{"formula": "Zr5SbAs2", "sg": "I4/mcm", "xc": "r2SCAN", "bare Drude plasma energy [eV]": 2.14, "lowest of the three principal unscreened plasma energies [eV]": 1.96, "lowest plasmon energy [eV]": 17.99, "localised surface plasmon Q factor (−ε1/ε2) for 633 nm light": 0.07, "solar-weighted absorptance of an optically thick sample [%]": 46, "visible light transmittance of a 10 nm film [%]": 30}
{"formula": "Ti3MoPd", "sg": "Cmcm", "xc": "r2SCAN", "bare Drude plasma energy [eV]": 3.22, "lowest of the three principal unscreened plasma energies [eV]": 2.04, "lowest plasmon energy [eV]": 10.10, "localised surface plasmon Q factor (−ε1/ε2) for 633 nm light": 0.09, "solar-weighted absorptance of an optically thick sample [%]": 36, "visible light transmittance of a 10 nm film [%]": 14}
{"formula": "Au2 Ga3 Pd1", "sg": "Pmc2_1", "xc": "r2SCAN", "bare Drude plasma energy [eV]": 5.35, "lowest of the three principal unscreened plasma energies [eV]": 3.45, "lowest plasmon energy [eV]": 13.51, "localised surface plasmon Q factor (−ε1/ε2) for 633 nm light": 0.24, "solar-weighted absorptance of an optically thick sample [%]": 31, "visible light transmittance of a 10 nm film [%]": 15}
{"formula": "Ni2MnGe", "sg": "Cmcm", "xc": "r2SCAN", "bare Drude plasma energy [eV]": 4.35, "lowest of the three principal unscreened plasma energies [eV]": 3.66, "lowest plasmon energy [eV]": 17.35, "solar-weighted absorptance of an optically thick sample [%]": 44, "visible light transmittance of a 10 nm film [%]": 26, "spectral width of the hyperbolic regime [eV]": 0.00}
{"formula": "Ag5 O6 Te1", "sg": "C2/m", "xc": "r2SCAN", "bare Drude plasma energy [eV]": 1.79, "lowest of the three principal unscreened plasma energies [eV]": 0.54, "solar-weighted absorptance of an optically thick sample [%]": 75, "visible light transmittance of a 10 nm film [%]": 75, "spectral width of the hyperbolic regime [eV]": 0.38, "average imaginary part of the interband relative permittivity (800–2500 nm)": 7.6}
{"formula": "Au1 Ga4 Pt1 Sc2", "sg": "Amm2", "xc": "r2SCAN", "bare Drude plasma energy [eV]": 3.59, "lowest of the three principal unscreened plasma energies [eV]": 2.56, "lowest plasmon energy [eV]": 14.48, "solar-weighted absorptance of an optically thick sample [%]": 44, "visible light transmittance of a 10 nm film [%]": 20, "spectral width of the hyperbolic regime [eV]": 0.00}
{"formula": "LaGaP", "sg": "C2/m", "xc": "r²SCAN+rVV10", "bare Drude plasma energy [eV]": 4.60, "lowest of the three principal unscreened plasma energies [eV]": 2.64, "lowest plasmon energy [eV]": 13.39, "solar-weighted absorptance of an optically thick sample [%]": 49, "visible light transmittance of a 10 nm film [%]": 54, "spectral width of the hyperbolic regime [eV]": 0.41}
{"formula": "Co1 Cu1 Nb1 Rh1", "sg": "F-43m", "xc": "r2SCAN", "bare Drude plasma energy [eV]": 3.92, "lowest plasmon energy [eV]": 14.80, "solar-weighted absorptance of an optically thick sample [%]": 41, "visible light transmittance of a 10 nm film [%]": 16, "average imaginary part of the interband relative permittivity (800–2500 nm)": 36}
{"formula": "In16 Ni3 Y4", "sg": "P4/mmm", "xc": "r2SCAN", "bare Drude plasma energy [eV]": 3.47, "lowest of the three principal unscreened plasma energies [eV]": 2.41, "lowest plasmon energy [eV]": 12.35, "localised surface plasmon Q factor (−ε1/ε2) for 633 nm light": 0.13, "solar-weighted absorptance of an optically thick sample [%]": 35, "visible light transmittance of a 10 nm film [%]": 15}
{"formula": "In1 Ir1 Ni1 Zn1", "sg": "F-43m", "xc": "r2SCAN", "bare Drude plasma energy [eV]": 5.82, "lowest plasmon energy [eV]": 13.27, "localised surface plasmon Q factor (−ε1/ε2) for 633 nm light": 0.26, "solar-weighted absorptance of an optically thick sample [%]": 39, "visible light transmittance of a 10 nm film [%]": 28, "average imaginary part of the interband relative permittivity (800–2500 nm)": 24}
{"formula": "NiPd4AlP", "sg": "P4/mmm", "xc": "r2SCAN", "bare Drude plasma energy [eV]": 2.98, "lowest of the three principal unscreened plasma energies [eV]": 2.81, "lowest plasmon energy [eV]": 18.26, "localised surface plasmon Q factor (−ε1/ε2) for 633 nm light": 0.45, "solar-weighted absorptance of an optically thick sample [%]": 35, "visible light transmittance of a 10 nm film [%]": 21}
{"formula": "Mo1 Rh1", "sg": "P4/mmm", "xc": "r2SCAN", "bare Drude plasma energy [eV]": 7.49, "lowest of the three principal unscreened plasma energies [eV]": 7.11, "lowest plasmon energy [eV]": 10.00, "localised surface plasmon Q factor (−ε1/ε2) for 633 nm light": 0.10, "solar-weighted absorptance of an optically thick sample [%]": 31, "visible light transmittance of a 10 nm film [%]": 9}
{"formula": "Dy2 Mo3 Si4", "sg": "P2_1/c", "xc": "r2SCAN", "bare Drude plasma energy [eV]": 1.62, "lowest of the three principal unscreened plasma energies [eV]": 1.51, "lowest plasmon energy [eV]": 18.87, "solar-weighted absorptance of an optically thick sample [%]": 48, "visible light transmittance of a 10 nm film [%]": 23, "spectral width of the hyperbolic regime [eV]": 0.00}
{"formula": "Al1 Cu4 Mg1", "sg": "F-43m", "xc": "r2SCAN", "bare Drude plasma energy [eV]": 7.25, "lowest plasmon energy [eV]": 13.18, "localised surface plasmon Q factor (−ε1/ε2) for 633 nm light": 0.48, "solar-weighted absorptance of an optically thick sample [%]": 29, "visible light transmittance of a 10 nm film [%]": 23, "average imaginary part of the interband relative permittivity (800–2500 nm)": 20}
{"formula": "Ga1 Mg1 Zn2", "sg": "P4/mmm", "xc": "r2SCAN", "bare Drude plasma energy [eV]": 10.08, "lowest of the three principal unscreened plasma energies [eV]": 9.90, "lowest plasmon energy [eV]": 12.85, "localised surface plasmon Q factor (−ε1/ε2) for 633 nm light": 1.1, "solar-weighted absorptance of an optically thick sample [%]": 14, "visible light transmittance of a 10 nm film [%]": 10}
{"formula": "Ta12Cr", "sg": "R-3m", "xc": "r2SCAN", "bare Drude plasma energy [eV]": 2.44, "lowest of the three principal unscreened plasma energies [eV]": 2.17, "lowest plasmon energy [eV]": 21.50, "localised surface plasmon Q factor (−ε1/ε2) for 633 nm light": 0.09, "solar-weighted absorptance of an optically thick sample [%]": 39, "visible light transmittance of a 10 nm film [%]": 15}
{"formula": "Cr1 Mg6 Mn1 O8", "sg": "P4/mmm", "xc": "r²SCAN+U", "bare Drude plasma energy [eV]": 1.74, "lowest of the three principal unscreened plasma energies [eV]": 0.58, "lowest plasmon energy [eV]": 1.33, "onset of interband transitions [eV]": 0.44, "width of the transparency window above the plasmon [eV]": 4.89, "solar-weighted absorptance of an optically thick sample [%]": 86}
{"formula": "Ge6 Mn6 Ti1", "sg": "P6/mmm", "xc": "r2SCAN", "bare Drude plasma energy [eV]": 2.99, "lowest of the three principal unscreened plasma energies [eV]": 2.48, "lowest plasmon energy [eV]": 18.90, "solar-weighted absorptance of an optically thick sample [%]": 45, "visible light transmittance of a 10 nm film [%]": 20, "spectral width of the hyperbolic regime [eV]": 0.00}
{"formula": "Pt5AgSi", "sg": "P4/mmm", "xc": "r2SCAN", "bare Drude plasma energy [eV]": 6.03, "lowest of the three principal unscreened plasma energies [eV]": 5.88, "localised surface plasmon Q factor (−ε1/ε2) for 633 nm light": 0.42, "solar-weighted absorptance of an optically thick sample [%]": 31, "visible light transmittance of a 10 nm film [%]": 22, "average imaginary part of the interband relative permittivity (800–2500 nm)": 39}
{"formula": "Sr2Sn3", "sg": "Immm", "xc": "r2SCAN", "bare Drude plasma energy [eV]": 5.03, "lowest of the three principal unscreened plasma energies [eV]": 1.50, "lowest plasmon energy [eV]": 11.12, "solar-weighted absorptance of an optically thick sample [%]": 45, "spectral width of the hyperbolic regime [eV]": 1.07}
{"formula": "NiV2Se4S2", "sg": "C2/m", "xc": "r²SCAN+rVV10", "bare Drude plasma energy [eV]": 2.11, "lowest of the three principal unscreened plasma energies [eV]": 0.61, "lowest plasmon energy [eV]": 7.20, "solar-weighted absorptance of an optically thick sample [%]": 57, "visible light transmittance of a 10 nm film [%]": 32, "spectral width of the hyperbolic regime [eV]": 0.10}
{"formula": "Ba3 In3 Pd1 Sn2", "sg": "P-62m", "xc": "r2SCAN", "bare Drude plasma energy [eV]": 2.90, "lowest of the three principal unscreened plasma energies [eV]": 2.62, "lowest plasmon energy [eV]": 10.49, "localised surface plasmon Q factor (−ε1/ε2) for 633 nm light": 0.22, "solar-weighted absorptance of an optically thick sample [%]": 45, "visible light transmittance of a 10 nm film [%]": 27}
{"formula": "La2 P1 Sr1", "sg": "R-3m", "xc": "r²SCAN+rVV10", "bare Drude plasma energy [eV]": 1.83, "lowest of the three principal unscreened plasma energies [eV]": 1.15, "lowest plasmon energy [eV]": 10.12, "localised surface plasmon Q factor (−ε1/ε2) for 633 nm light": 0.27, "solar-weighted absorptance of an optically thick sample [%]": 56, "visible light transmittance of a 10 nm film [%]": 61}
{"formula": "LaZrS3", "sg": "Cmcm", "xc": "r2SCAN", "bare Drude plasma energy [eV]": 2.74, "lowest of the three principal unscreened plasma energies [eV]": 1.14, "lowest plasmon energy [eV]": 17.39, "solar-weighted absorptance of an optically thick sample [%]": 69, "visible light transmittance of a 10 nm film [%]": 79, "spectral width of the hyperbolic regime [eV]": 0.93}